DFT results

crystal; space group; functional; remark; net magnetic moment [μB/formula unit]
KNdP4Ru4; No. 123; r2SCAN; 4f moments left out; 0.00
F6H2LiPu; No. 14; r2SCAN; -; 5.0
IrNiSb6; No. 12; r2SCAN+rVV10; -; 0.00
Sb2U; No. 129; PBEsol; -; 0.00
CoGePd; No. 63; r2SCAN; -; 0.00
FeLuNSe; No. 123; LDA+U; not the ground state; 3.85
O3PbTh; No. 129; r2SCANh; -; 0.00
TaRuFeZn; F-43m; r2SCAN; other calculations of this phase find no net moment; 0.97
AgAl6GaIn8O24; No. 156; r2SCANh; -; 0.00
BaCaO6Ru2; No. 123; PBE; another spin order may be lower; 3.32
Cd4MnRh2; No. 123; BLYP; -; 0.00
HfSb; No. 63; rev-vdW-DF2; -; 0.00
Ga2Al4S9; Cmc21; r2SCAN; -; 0.00
Al2Dy5Lu3Os2; No. 216; r2SCAN; 4f moments left out; 0.00
Ca3O4Y; No. 162; r2SCAN; -; 0.00
KNb3O8; No. 11; HSE06; -; 0.00
BNaO2; No. 167; PBEsol; -; 0.00
Bi4Hf3Pd4; No. 38; r2SCAN; -; 0.00
Cr4AgCdSe8; F-43m; r2SCAN; -; 11.27
B4IrV3; No. 119; r2SCAN; -; 0.00
Cr3RuN; Pm-3m; r2SCAN; -; 0.00
Co5RhW2; No. 38; PBEsol; other calculations of this phase find no net moment; 1.54
Gd5O16Rb17; No. 2; r2SCAN; the magnetic order is undecided; 0.00
AgNaO2Xe; No. 2; r2SCAN; -; 0.00
IrLaO6Rb3; No. 167; r2SCAN; -; 0.00
F2Ni; No. 60; r2SCAN+rVV10; -; 0.00
GaInPb3Tl; No. 59; r2SCAN; -; 0.00
InSe3Si; No. 162; r2SCAN; -; 0.00
GaO6ScTe; No. 149; r2SCAN; -; 0.00
Co2Ga3Mn; No. 123; HSE06; other calculations of this phase find no net moment; 3.31
CsNaGa2H8; R-3; r2SCAN; -; 0.00
russellite Bi2O6W; -; HSEsol; -; 0.00